{"compound": "A15 trivanadium silicide", "system": "(111) face", "method": "DFT-r2SCAN", "surface energy [J/m2]": 2.60}
{"compound": "Nb5Si2P", "space_group": "Fmmm", "system": "neutral Nb vacancy (4-fold site), 32-atom simulation cell, with respect to the elemental phases", "method": "AM05", "remark": "doubtful: it includes the strain energy of another functional's geometry", "formation energy [eV]": 2.34}
{"compound": "Rb3Pm2HoTe6", "space_group": "C2/m", "method": "r²SCAN+rVV10", "electron density of states mass [m_e]": 1.3, "effective density of conduction states at 300 K [per cm³]": 3.8e+19, "distance to the next conduction band [eV]": 0.20, "hole mass [m_e]": 0.53, "hole density of states mass [m_e]": 1.0, "effective density of valence states at 300 K [per cm³]": 2.7e+19}
{"compound": "Y6Ag2Zn", "space_group": "Immm", "method": "DFT-r2SCAN", "width of hyperbolic range [eV]": 0.00, "mean interband ε2 from 800 to 2500 nm": 37}
{"compound": "K2Tl3GaI6", "space_group": "C2/m", "method": "r²SCAN+rVV10", "quadrupole coupling size (Ga) [MHz]": 2.86, "highest NQR line (Ga) [MHz]": 1.47}
{"compound": "C10H10N4S", "space_group": "P-1", "method": "r²SCAN+rVV10 shifted to the HSE06 gap", "refractive index at 589 nm (at 26° from b)": 1.57, "refractive index at 589 nm (at 30° from a)": 2.04, "refractive index at 589 nm (at 39° from c)": 2.26}
{"compound": "SrAl2Ge2", "space_group": "P-3m1", "system": "conduction-band electrons", "method": "r²SCAN + SOC", "remark": "The undoped crystal's own electrons and holes change the coefficient by 10 μV/K or more up to 10²⁰ per cm³ at 300 K, up to 10²⁰ at 600 K and up to 10²⁰ at 900 K, and the second set's often at heavier doping and lower temperature too. Those values hang on the overlap, and on giving electrons and holes the same relaxation time. r2SCAN can close a real gap. HSE06 gives these bands no gap", "Seebeck coefficient at 900 K (doping 1e+18 per cm³) [μV/K]": -78, "Seebeck coefficient at 900 K (doping 1e+19 per cm³) [μV/K]": -81, "Seebeck coefficient at 900 K (doping 1e+20 per cm³) [μV/K]": -102, "Seebeck coefficient at 900 K (doping 1e+21 per cm³) [μV/K]": -84}
{"compound": "BaLaAuSeS2", "space_group": "Cmcm", "method": "r²SCAN + SOC", "undoped Seebeck coefficient (a, 900 K) [μV/K]": -414, "undoped Seebeck coefficient (b, 900 K) [μV/K]": -785}
{"compound": "Sc5Co", "space_group": "C2/m", "method": "DFT-r2SCAN", "bulk modulus [GPa]": 61}
{"compound": "NaCuIn2S4", "space_group": "I-4", "method": "DFT-HSE06", "computed least direct gap [eV]": 1.76, "computed band gap with spin-orbit coupling [eV]": 1.75}
{"compound": "perovskite EuPdH3", "system": "(111) face, terminated by Pd over EuH3 and, on the other side, terminated by EuH3 over Pd", "method": "DFT-r2SCAN", "mean surface energy [J/m²]": 1.00, "mean tensile surface stress averaged over directions [N/m]": 0.4}
{"compound": "B20Zr80 glass", "method": "DFT-r2SCAN", "remark": "a learned potential made the glass", "density [g/cm³]": 6.30}